Simulation summary

La5MgSn3 [P63/mcm] by r²SCAN => states at Fermi level with spin-orbit coupling 0.55 per eV per atom